When Cd8Ge4Sr3 (I4/mmm, no. 139) is calculated with r²SCAN, the states at the Fermi level per eV per atom of its element (Sr 4d) is 0.25, the states at the Fermi level per eV per atom of its element (Cd 4d) is 0.008, the states at the Fermi level per eV per atom of its element (Ge 4s) is 0.020 and the states at the Fermi level per eV per atom of its element (Ge 4p) is 0.32. We ran r2SCAN + SOC on C20H10O2 (C2/c, no. 15) and found that its r2SCAN gap with the coupling is 1.99 eV.